DFT results

Task: estimate the PET-MAD-S 1.6 (machine-learned potential) result for Al8Cu4Lu [No. 139].
Answer: unit cell volume 382.2 Å³ and number of atoms in the cell 26

Task: estimate the r2SCAN+D3(BJ) result for zinc germanium nitride [No. 160].
Answer: unit-cell volume (hexagonal axes) 137.5 Å³ and number of formula units Z 3

Q: What does PET-MAD-S 1.6 (machine-learned potential) give for ordered Sr2.5Ca0.5Ga2As4 [No. 5]?
A: The cell volume (36 atoms) is 953.1 Å³ and the volume per atom is 26.47 Å³.

Q: What does r2SCAN give for Ho2RuPt [Fm-3m]?
A: The unit cell volume (16 atoms) is 315.5 Å³ and the volume per atom is 19.72 Å³.

Q: What does r2SCAN give for BiGaO3 [Pmc21]?
A: The cell volume V (Z = 4) is 259.2 Å³ and the volume per atom is 12.96 Å³.

Task: estimate the r2SCAN+rVV10 result for Sn4Lu4BaSe [No. 59].
Answer: unit cell volume (Z = 2) 544.4 Å³ and volume per atom 27.22 Å³

Task: estimate the MACE-MPA-0 (machine-learned potential) result for GeSi2O6 [C2].
Answer: unit cell volume 244.8 Å³ and number of atoms in the cell 18

Task: estimate the LDA result for Zn2Hg2STe3 [No. 6].
Answer: cell volume V 220.9 Å³ and number of formula units Z 1

Q: What does rev-vdW-DF2 give for bromine [No. 14]?
A: The cell volume V (4 atoms) is 125.1 Å³.

Q: What does r2SCAN give for NiK2H2 [No. 43]?
A: The volume of the conventional unit cell (40 atoms) is 889.2 Å³ and the volume per atom is 22.23 Å³.

Task: estimate the SevenNet-0 (machine-learned potential) result for In2PSb [No. 160].
Answer: unit cell volume (hexagonal axes) 376.6 Å³ and number of formula units Z 3

Q: What does PBE+U give for V2Ba5SbO10 [No. 8]?
A: The conventional cell volume is 611.3 Å³ and the number of atoms in the cell is 36.

Task: estimate the rev-vdW-DF2 result for SnCdO2 [No. 99].
Answer: volume of the unit cell (Z = 1) 69.64 Å³

Task: estimate the rVV10 result for Sn3TiSSe7 [No. 156].
Answer: volume of the conventional unit cell (Z = 1) 307.1 Å³ and volume per atom 25.59 Å³

Task: estimate the LDA result for diamond cubic silicon [No. 227].
Answer: cell volume V (8 atoms) 158.6 Å³

Q: What does r2SCAN give for YBaNaF6 [No. 174]?
A: The cell volume is 127.3 Å³ and the number of atoms in the cell is 9.

Task: estimate the PET-OMat-S (machine-learned potential) result for BiNiO4 [No. 109].
Answer: cell volume V 299.0 Å³, number of formula units Z 4 and volume per atom 12.46 Å³

Task: estimate the PBE result for Cr2MoO9 [P4/mmm].
Answer: cell volume 151.3 Å³ and number of atoms in the cell 12

Q: What does SG4 give for AlB2N3 [No. 44]?
A: The unit cell volume (12 atoms) is 86.28 Å³ and the volume per atom is 7.190 Å³.

Task: estimate the SevenNet-l3i5 (machine-learned potential) result for AuPbTeF [P4/nmm].
Answer: volume of the unit cell (8 atoms) 183.7 Å³ and volume per atom 22.97 Å³

Q: What does r2SCAN give for Hg3BeS4 [No. 121]?
A: The cell volume V (16 atoms) is 358.6 Å³ and the volume per atom is 22.41 Å³.

Task: estimate the MACE-MPA-0 (machine-learned potential) result for Pb2Lu2O7 [No. 227].
Answer: cell volume V (Z = 8) 1184 Å³

Q: What does PET-OMat-S (machine-learned potential) give for ZnMoNb2 [No. 123]?
A: The unit cell volume is 66.88 Å³ and the number of atoms in the cell is 4.

Task: estimate the r2SCAN result for ordered In0.5Al0.5Sb [No. 115].
Answer: unit cell volume (4 atoms) 128.9 Å³